Calculated properties

- intermetallic Sr₃Mg₃Ga₈ in Immm: DFT (r2SCAN) plasma energy 3.80 eV, rms Fermi velocity ⟨v_F²⟩^(1/2) 6.80 ×10⁵ m/s, product of electrical resistivity ρ and carrier mean free path λ 24.6 ×10⁻¹⁶ Ω m², lowest plasma frequency ω_p 2.87 eV, plasma frequency along the direction where it is highest 4.48 eV, resistivity–mean free path product along the best axis 19.6 ×10⁻¹⁶ Ω m²
- SiC (110) (F4̄3m)/rhombohedral GeTe (112̄0) heterostructure: r2SCAN+rVV10 with HSE06 band edges valence band offset ΔE_v (positive if lower in the substrate) -1.16 eV, conduction band offset ΔE_c (positive if lower in the substrate) 0.353 eV
- Mg30FeCrO32 in Pmmm: r2SCAN+U convex hull distance ΔE_hull 30 meV per atom, ρ 3.73 g cm⁻³
- HfGe (hafnium germanide) in Cmcm: G₀W₀@r2SCAN G0W0 electron lifetime at 2 eV 11.2 fs, λ_IMFP of electrons at an energy of 2 eV (G0W0) 6.7 nm, λ_IMFP of electrons at an energy of 5 eV (G0W0) 1.1 nm, G0W0 hole lifetime at 2 eV 10.6 fs, hot-hole inelastic mean free path λ_h at 2 eV from one-shot GW 4.4 nm
- intermetallic Ru₂ZrSn in Fm3̄m, at 300 K: DFT (r2SCAN) median MFP of heat-carrying phonons 37 nm, median group velocity of heat-carrying phonons 2.3 km s⁻¹, median lifetime of heat-carrying phonons 16 ps
- Zr6TiV3Ag2 in Cmcm: DFT (r2SCAN) (remark: not the ground state; doubtful) ΔH_f 0.0 eV atom⁻¹
- LiIr in Pmmn, (001) surface: RPBE RPBE ΔE_ads(*H) -0.13 eV, *CO adsorption energy ΔE from RPBE -2.199 eV, energy of adsorption of H minus that of CO using the Hammer–Hansen–Nørskov revised PBE (RPBE) functional 2.07 eV
- intermetallic YSn in Cmcm: DFT (r2SCAN) ρ × λ (worst axis) 51.4 ×10⁻¹⁶ Ω m²
- 1L-MoSe₂/1L-GeH: r2SCAN+rVV10 interlayer adhesion energy 9.90 meV/Å², separation between the two sheets 2.711 Å, interface dipole energy 0.012 eV
- LaMoO₄ (lanthanum molybdenum oxide) in P4/nbm: hybrid DFT (HSE06) high-frequency dielectric constant ε_∞ 4.49, index of refraction (n) 2.12, linear birefringence 0.052, normal-incidence reflectivity from ε_∞ 0.129, α_e 10.8 Å³ per formula unit
- intermetallic CoPt₅ in C2/m: DFT (r2SCAN) Co–Pt nearest-neighbor distance 2.69 Å, first-neighbor distance r(Pt–Pt) 2.69 Å
- intermetallic Y₂Ni₃ZnGa₄ in P4̄m2: DFT (r2SCAN) ΔH_f -0.6 eV atom⁻¹
- Mg₂P₂Se₆ in R3̄, N_{Se}, in the growth that favours it most: r2SCAN+rVV10 with HSE06 band edges formation energy (charge 0, Fermi level at VBM) 3.01 eV, formation energy (charge -1, Fermi level at VBM) 3.10 eV
- (112̄0) intermetallic SrPd₆Sn₄ surface in P6̄m2: r2SCAN+rVV10 WF 4.1 eV
- Ta₄C₃ (tantalum carbide) in C2/m: DFT (r2SCAN) ΔH_f -0.7 eV atom⁻¹
- TaNiGa in F-43m: DFT (r2SCAN) (remark: without LO-TO splitting) highest phonon wavenumber at q = 0 (without LO–TO splitting) 274 cm^-1